[optB88-vdW] InScCu₄ (F4̄3m): unit cell volume (24 atoms) = 355.0 Å³
[PBE] MgCdSe₂ (P3m1): unit cell volume = 112.9 Å³, number of formula units Z = 1, volume per atom = 28.22 Å³
[r²SCAN+rVV10] La3Pt8Ga3 (Pnnm): unit cell volume (Z = 2) = 532.3 Å³
[MACE-MPA-0+D3(BJ) (machine-learned potential)] YScCu₂O₄ (P3̄m1): unit cell volume = 113.1 Å³, number of formula units Z = 1
[r²SCAN+rVV10] ScTaO₃S (P1̄): unit cell volume = 320.2 Å³, number of atoms in the cell = 24
[MACE-MPA-0 (machine-learned potential)] Ta₃WAs₄ (Cm): unit cell volume (32 atoms) = 548.9 Å³
[PBE+D3] fluorite-type MgF₂: unit cell volume (12 atoms) = 126.3 Å³
[vdW-DF-C09] SrGa₂P₂ (P6₃/mmc): unit cell volume (Z = 2) = 223.1 Å³, volume per atom = 22.31 Å³